First-principles data

When CuF4Sr in I4/mcm, no. 140 is calculated with r2SCAN+U, the unit-cell volume is 338.9 Å³ and the number of atoms in the cell is 24.
When zinc blende AlAs is calculated with PBE, the cell volume (Z = 4) is 188.4 Å³.
When CoFe14Ni in Cmmm, no. 65 is calculated with PBE, the unit cell volume (32 atoms) is 369.3 Å³.
When KLaO6Sn2 in I-42m, no. 121 is calculated with r2SCAN, the cell volume V is 265.7 Å³ and the number of atoms in the cell is 20.
We ran TPSS on AlAsInP in Pmm2, no. 25 and found that its cell volume V is 98.34 Å³ and its number of formula units Z is 1.
We ran HSE06 on HfTiMnPd in P4mm and found that its cell volume V is 62.19 Å³ and its number of formula units Z is 1.
When Hf2S2Se4V in C2, no. 5 is calculated with BEEF-vdW, the volume of the unit cell (Z = 2) is 446.3 Å³.
When Na2UO3 in C2/m is calculated with r2SCAN, the unit-cell volume is 341.7 Å³ and the number of formula units Z is 4.
When KHf2Ta3N6 in P-6m2 is calculated with r2SCAN, the unit cell volume is 142.6 Å³ and the number of atoms in the cell is 12.
We ran PET-OMat-S (machine-learned potential) on Ba2MnO6Te in Fm-3m, no. 225 (remark: not the ground state) and found that its volume of the conventional unit cell is 579.8 Å³ and its number of atoms in the cell is 40.
We ran r2SCANh on sillenite Bi12O20Ti and found that its unit-cell volume is 1060 Å³, its number of formula units Z is 2 and its volume per atom is 16.06 Å³.
We ran PBEsol on H6PbPt in R-3m, no. 166 and found that its unit cell volume (hexagonal axes) is 233.6 Å³ and its number of atoms in the cell is 24.